Computed values

Within r2SCAN, SnHg5S6 (P2/m) is found to have a mean distance from the Hg site to its 6 nearest neighbours of 2.792 Å.